Computed values

compound; space group; system; method; remark; surface energy [J/m2]
Sr-Co-Ga compound SrCo2Ga2; I4/mmm; (100)-oriented surface, 4.1 Å thick layer; HISS; doubtful: it includes the strain energy of another functional's geometry; 0.25